compound	symmetry	method	remark	result
CdIn2N8P2Zn3	P1, triclinic	r²SCAN	-	unit cell volume 191.5 Å³; number of formula units Z 1; volume per atom 11.97 Å³
Se2Ta	C2/m, monoclinic	BEEF-vdW	-	cell volume 422.7 Å³; number of formula units Z 6
Ga2KLuS5	P-4m2, tetragonal	r2SCAN+rVV10	-	unit cell volume (9 atoms) 201.2 Å³
Li2CuNbO4	P-6m2	MACE-MPA-0 (machine-learned potential)	-	unit cell volume (8 atoms) 94.03 Å³
CaCuF4	I4/mcm	r²SCAN	-	conventional cell volume 298.8 Å³; number of formula units Z 4
Bi2Te3	R-3c, rhombohedral	GGA-PBEsol	-	volume of the conventional unit cell (hexagonal axes, 30 atoms) 1119 Å³
BiTiS2	P63/mmc	r²SCAN	-	unit cell volume (8 atoms) 175.8 Å³
CsO8TmW2	P-3m1, trigonal	HSE	-	volume of the unit cell 261.1 Å³; number of formula units Z 1
SSeSnSr	Pmm2, orthorhombic	PET-OMat-S (machine-learned potential)	-	cell volume (4 atoms) 116.1 Å³
I7Sc3Te	P3m1, trigonal	vdW-DF-cx	-	volume of the unit cell 386.0 Å³; number of formula units Z 1
AsNiZn	F-43m, cubic	r2SCAN+rVV10	-	volume of the unit cell 174.8 Å³; number of formula units Z 4; volume per atom 14.57 Å³
Pb4SSe2Te	P4/mmm, tetragonal	GGA-PBEsol	-	volume of the conventional unit cell 232.7 Å³; number of atoms in the cell 8
CaCuFeGe2	I-4m2, tetragonal	r²SCAN	not the ground state; doubtful	unit cell volume (Z = 2) 173.9 Å³
CaMg2	P6_3/mmc, hexagonal	BEEF-vdW	-	unit cell volume 343.3 Å³; number of formula units Z 4
GePtZr2	P2_1/m, monoclinic	r²SCAN	-	unit cell volume 155.3 Å³; number of atoms in the cell 8
Ag5S6Sb	C2/m, monoclinic	r²SCAN	-	volume of the conventional unit cell 465.1 Å³; number of formula units Z 2
N4Sc5	C2/m, monoclinic	GGA-PBEsol	-	unit cell volume (Z = 4) 450.7 Å³
BaMgO8Si2Sr2	P-3m1, trigonal	PBEsol+U	-	unit cell volume (Z = 1) 181.9 Å³
ordered ZnS0.25Se0.75	Cm, monoclinic	SevenNet-0 (machine-learned potential)	-	volume of the conventional unit cell (16 atoms) 364.0 Å³; volume per atom 22.75 Å³
CoNa5O2S	P4/mmm, tetragonal	GGA-PBE	-	cell volume (9 atoms) 172.1 Å³
CrNiO4Pd2	P2/m, monoclinic	GGA-PBEsol	-	unit cell volume (8 atoms) 85.54 Å³; volume per atom 10.69 Å³
AgAuHfZr	P4mm, tetragonal	PET-OMAD-S (machine-learned potential)	-	unit cell volume 76.23 Å³; number of formula units Z 1
CaCoGe2Ru	I-4m2, tetragonal	GAM	-	unit cell volume 175.7 Å³; number of formula units Z 2
Au2CaGaZn2	P-3m1, trigonal	r²SCAN	-	unit cell volume 114.4 Å³; number of atoms in the cell 6; volume per atom 19.07 Å³
Fe7Pd9	I4/mmm	MEAM (force field)	not the ground state; doubtful: it relaxed to a cell whose proportions differ from the given one's by over 8%	unit-cell volume (Z = 2) 441.9 Å³
ordered GaAs0.75P0.25	Pmm2, orthorhombic	GFN1-xTB (tight binding)	-	cell volume V (8 atoms) 188.8 Å³
InNb2Pd	I4/mmm, tetragonal	r²SCAN	-	volume of the unit cell (8 atoms) 140.6 Å³
CoLa2MnSi6	Amm2, orthorhombic	GGA-PBEsol	doubtful: it relaxed to a cell whose proportions differ from the given one's by over 8%	unit cell volume 333.3 Å³; number of formula units Z 2; volume per atom 16.67 Å³
Bi7O24ScTi6	P1, triclinic	r²SCAN	-	cell volume 482.6 Å³; number of formula units Z 1
AlCu2Y	Fm-3m, cubic	HSE	-	cell volume V 269.6 Å³; number of formula units Z 4
AgCuIn2	Amm2	r²SCAN	-	volume of the conventional unit cell (Z = 2) 153.8 Å³
Ir2PtSe5Te	Pnma, orthorhombic	r²SCAN	-	unit cell volume 794.5 Å³; number of atoms in the cell 36